Computed values

Within DFT-r2SCAN, Sr2Pd6ZnSi in C2/m is found to have a σ_abs/V for a small spherical nanoparticle in water at λ = 400–700 nm of 18 μm²/μm³ and a σ_abs/V for a small spherical nanoparticle in water at λ = 700–1350 nm of 7.3 μm²/μm³.